First-principles data

r²SCAN predicts that KMgN3O6 (space group R3) has a unit cell volume (hexagonal axes, 33 atoms) of 396.5 Å³. SevenNet-l3i5 (machine-learned potential) gives Cd2SeTe (space group P-4m2, tetragonal) a unit cell volume (4 atoms) of 132.2 Å³ and a volume per atom of 33.05 Å³. r²SCAN gives SnSi4GeN8 (space group Pm, monoclinic) a volume of the unit cell of 163.1 Å³ and a number of formula units Z of 1. GGA-PBEsol gives Co4PtAl3 (space group P4mm, tetragonal) a cell volume of 98.25 Å³, a number of atoms in the cell of 8 and a volume per atom of 12.28 Å³.